Computed values

hexagonal ZrO (P-62m), at 300 K by r²SCAN => median free path of the heat carriers 79 nm, median group speed of heat-conducting phonon modes 3.8 km/s, median relaxation time of heat-carrying phonons 20 ps
HgZnTe2 (I-42d), at 300 K by r2SCAN+rVV10 => median free path of the heat carriers 39 nm, median group speed of heat-conducting phonon modes 1.6 km/s, median relaxation time of heat-carrying phonons 29 ps
SSe<sub>3</sub>Zr<sub>2</sub> (Pmn2<sub>1</sub>, No. 31), at a temperature of 300 K by r2SCAN+rVV10 => median free path of the heat carriers 51 nm, median group speed of heat-conducting phonon modes 2.6 km/s, median relaxation time of heat-carrying phonons 24 ps
CsLaZnTe3 (Cmcm), at 300 K by r2SCAN+rVV10 => median free path of the heat carriers 12 nm, median group speed of heat-conducting phonon modes 1.3 km/s, median relaxation time of heat-carrying phonons 9.4 ps
AsCuGeS (R3m, No. 160), at a temperature of 600 K by r²SCAN => median free path of the heat carriers 80 nm, median group speed of heat-conducting phonon modes 2.6 km/s, median relaxation time of heat-carrying phonons 27 ps
AlCa<sub>3</sub>Sb<sub>3</sub> (Pnma, No. 62), at a temperature of 300 K by r2SCAN+rVV10 => median free path of the heat carriers 29 nm, median group speed of heat-conducting phonon modes 2.2 km/s, median relaxation time of heat-carrying phonons 13 ps
CuLa<sub>3</sub>S<sub>7</sub>Si (P6<sub>3</sub>, No. 173), at a temperature of 300 K by r²SCAN => median free path of the heat carriers 51 nm, median group speed of heat-conducting phonon modes 2.5 km/s, median relaxation time of heat-carrying phonons 20 ps
Al<sub>2</sub>As<sub>3</sub>In (Cc, No. 9), at a temperature of 600 K by r2SCAN+rVV10 => median free path of the heat carriers 160 nm, median group speed of heat-conducting phonon modes 2.6 km/s, median relaxation time of heat-carrying phonons 56 ps
InMoO<sub>4</sub> (Cmmm, No. 65), at a temperature of 300 K by r2SCAN+U => median free path of the heat carriers 20 nm, median group speed of heat-conducting phonon modes 3.7 km/s, median relaxation time of heat-carrying phonons 5.1 ps
Bi7O5F11 (C2), at 300 K by r²SCAN => median free path of the heat carriers 16 nm, median group speed of heat-conducting phonon modes 1.7 km/s, median relaxation time of heat-carrying phonons 8.6 ps
BiMg<sub>2</sub>SbSr (P3m1, No. 156), at a temperature of 600 K by r2SCAN+rVV10 => median free path of the heat carriers 21 nm, median group speed of heat-conducting phonon modes 1.7 km/s, median relaxation time of heat-carrying phonons 12 ps
Bi<sub>2</sub>GeNiO<sub>6</sub> (R3, No. 146), at a temperature of 300 K by r2SCAN+U => median free path of the heat carriers 55 nm, median group speed of heat-conducting phonon modes 2.4 km/s, median relaxation time of heat-carrying phonons 20 ps